According to r2SCAN with HSE06 band edges, a F interstitial in SrZrF6 in Cmme, orthorhombic has a full width at half maximum of the emission band at 300 K for electron capture at charge 0 of 0.87 eV.

According to r²SCAN, Y2CdGe2 in P4/mbm, tetragonal has an abs. cross section per particle volume (small sphere in water, 400–700 nm) of 11 μm²/μm³ and an abs. cross section per particle volume (small sphere in water, 700–1350 nm) of 5.0 μm²/μm³.

Experimentally, InBr (Cmcm) has an electronic permittivity of 6.5. According to GGA-PBEsol, InBr in Cmcm, orthorhombic has a high-frequency dielectric constant of 8.89.

According to r2SCAN shifted to the HSE06 gap, Li2Al2SeS3 in C2, monoclinic has a refractive index for 589 nm light polarised at an angle of 29° to the a-axis of 2.11, a refractive index n along [010] at λ = 589 nm of 2.12 and an index of refraction at 589 nm for light polarized 57° from the c-axis of 2.14.

According to r²SCAN, ordered Sr1.5Ca0.5Au in C2/m, monoclinic has a cell volume per atom of 37.5 A^3/atom.

According to r2SCAN+U, NiV2O5 in P-1 has a density ρ of 4.53 g/cm3 and an energy relative to competing phases of 8 meV/atom.

According to r2SCAN+U+rVV10 shifted to the HSE06 gap, Mn(NH3)2F2 in C2/m, monoclinic has a refractive index n along [010] at λ = 589 nm of 1.53, a refractive index for 589 nm light polarised at an angle of 15° to the a-axis of 1.54 and an index of refraction at 589 nm for light polarized 25° from the c-axis of 1.55.

At the r2SCAN+rVV10 with HSE06 band edges level, InSe/SiH bilayer shows a conduction band step from SiH to InSe of -1.427 eV.